Computed values

| crystal | symmetry | method | remark | result |
|---|---|---|---|---|
| amorphous (SiO2)0.81(Y2O3)0.19 | - | r2SCAN+rVV10 | a learned potential made the glass | dens. 3.313 g/cc; Young's modulus of elasticity 79.878 GPa; mean coordination of the cations 4.764; average bond length 1.919 angstrom; formation energy per atom (E_form) -3.241 eV/atom |
| MgZr2Zn | P4mm | r²SCAN | - | crystallographic density D_x 5.51 g/cc |
| amorphous Ti43Zr30Si27 (at.%) | - | r²SCAN | a learned potential made the glass | mass density ρ_m 5.14 g/cc |
| Li7BiSe2 | P63/mmc | r²SCAN | - | crystallographic density D_x 3.55 g/cc; decomposition energy ΔE_d (compound minus competing phases) 43 meV/atom; E_coh 2.91 eV/atom |